Simulation summary

GaInZn2Li2P4 [Pmm2] by hybrid DFT (HSE06) → total magnetic moment 0.00 μB per formula unit
NaMnO2 (sodium manganese dioxide) [C2/c] by r2SCANh → magnetic moment per formula unit 0.00 μB
NbFeCuLiO5 [C2] by DFT (r2SCAN) → total magnetic moment 0.00 μB per formula unit
WVCl5 [Cm] by r2SCAN+U → total magnetic moment 0.00 μB/formula unit
V2ZrHfTe8 [P2/m] by PBE+D3(BJ) (remark: another spin order may be lower) → net moment 2.37 μB/formula unit
Cu7Nb [Fm-3m] by DFT (PBEsol) → magnetic moment 1.58 μB/formula unit
Sr2Cu(OH)6 (strontium hexahydroxocuprate(II)) [P21/c] by r2SCAN+rVV10 (remark: the magnetic order is undecided) → total magnetic moment 0.00 μB/formula unit
ZnBe2S3 [Cc] by DFT (r2SCAN) → net magnetic moment 0.00 μB/formula unit
Pt3Ti [P63/mmc] by DFT (r2SCAN) → magnetic moment 0.00 μB/formula unit
Tc3HfB [Pm-3m] by DFT (r2SCAN) → magnetic moment 2.22 μB per formula unit
NbS2 [P63mc] by r2SCAN+rVV10 → net moment 0.83 μB/formula unit
BaLa3SnSb [P4/nmm] by DFT (PBE) → magnetic moment per formula unit 0.00 μB
V6GaSi [Pm-3] by DFT (r2SCAN) → net magnetic moment 2.33 μB per formula unit
Ti4MoTe4 [I4/m] by DFT (PBEsol) → total spin moment 0.00 μB/formula unit
Ra7SrO8 [P4/mmm] by r2SCAN+rVV10 → net moment 0.00 μB/formula unit
Mn2BaNAs [I4mm] by DFT-LDA (remark: another spin order may be lower) → net moment 2.36 μB/formula unit